DFT results

r2SCAN+rVV10 gives BaS2F10 [C2/c] an electron mass within layers of 6.4 m_e, an electron density of states mass of 9.8 m_e, an effective density of conduction states at 300 K of 7.6e+20 per cm³, a distance to the next conduction band of 0.00 eV, a hole mass of 11 m_e and a hole mass within layers of 13 m_e.
r2SCAN+rVV10 predicts that HgNF [P2$_1$/c] has an electron mass within layers of 0.49 m_e, an electron density of states mass of 1.8 m_e, an effective density of conduction states at 300 K of 6.1e+19 per cm³, a distance to the next conduction band of 1.16 eV, a hole mass of 1.2 m_e and a hole mass within layers of 0.81 m_e.